First-principles data

RPBE run on TbRhPb (P-62m), (11-21) surface finished: adsorption energy of H by RPBE = -0.373 eV, adsorption energy of CO by RPBE = -1.55 eV, adsorption energy of H less that of CO by RPBE = 1.17 eV